compound & symmetry & system & theory & remark & density of states within about 0.4 eV of the Fermi level [states/eV per atom] \\
\hline
monoclinic Au$_{2}$GeO$_{3}$ & #11 & - & rev-vdW-DF2 & - & 0.160 \\
Pt2AuCuPd4 & I4/mmm & - & LDA & - & 1.108 \\
hexagonal LiRh$_{6}$Si$_{4}$ (lithium rhodium silicide) & #187 & - & SOGGA & - & 0.431 \\
tetragonal intermetallic Pd$_{5}$Ag & #123 & - & r2SCAN & - & 1.323 \\
orthorhombic Ta$_{3}$B$_{4}$ (tantalum boride) & #71 & - & LDA & - & 0.264 \\
cubic intermetallic Ti$_{6}$Ir$_{7}$Al$_{16}$ & #225 & neutral O interstitial defect, 29-atom supercell & r2SCAN & doubtful & 0.441 \\
tetragonal intermetallic Cu$_{2}$NiIn & #129 & - & r2SCAN & - & 0.403 \\
Pt4S2Se5Te & P3m1 & +1.5% biaxial strain in the (0001) plane & LDA & - & 0.300 \\
orthorhombic intermetallic ScNi$_{2}$In & #71 & - & AM05 & - & 0.675 \\
tetragonal intermetallic Ti$_{4}$RuNi$_{3}$ & #123 & - & HSE06 & - & 0.834 \\
In2BiSe & Fd-3m & - & HSE06 & - & 0.413 \\
Ni3Sn & P63/mmc & - & r2SCAN+rVV10 & - & 0.786 \\